Computed values

FePt3Al (C2/c) was studied in DFT (r2SCAN), where its principal EFG component Vzz at the Fe site equals -1.57 ×10²¹ V/m², its asymmetry parameter η of the Fe EFG tensor equals 0.43, its principal EFG component Vzz at the Al site equals -0.85 ×10²¹ V/m², its asymmetry parameter η of the Al EFG tensor equals 0.80, its magnitude of CQ(Al) equals 3.00 MHz and its highest nuclear quadrupole resonance frequency of aluminum equals 0.820 MHz.

F-43m CdSe(110) on P-4m2 AlInAs2(112) [zincblende (110)], fit 2 was studied in r2SCAN+rVV10 with dielectric-dependent hybrid r2SCAN band edges (remark: not checked against measurements), where its valence-band offset (film minus the substrate) equals -0.94 eV and its conduction-band offset (film minus the substrate) equals -0.77 eV.

Within SevenNet-0 (machine-learned potential), Sr2CaAg3 (P4/mmm, #123) is found to have a frequency of the lowest Γ-point optical mode (negative values denote imaginary frequencies) of 39.90 cm-1.

The (001) surface of HfVO4 (C2/m) (ending in O over O and HfV, from the bulk band edges) was studied in hybrid DFT (HSE06), where its surface EA equals 3.99 eV.